Calculated properties

r²SCAN gives monoclinic titanium tantalum carbide (TiTa₅C₃) [C2/m, no. 12] a volume of the unit cell of 498.2 Å³ and a number of formula units Z of 4.